compound & symmetry & theory & electronic heat capacity coefficient γ_el [mJ/(mol K²)] \\
\hline
MoRu3 & P63/mmc & PBEsol with the coupling to phonons & 15.62 \\
Ti3NbN4 & P63/mmc & PBEsol with the coupling to phonons & 15.77 \\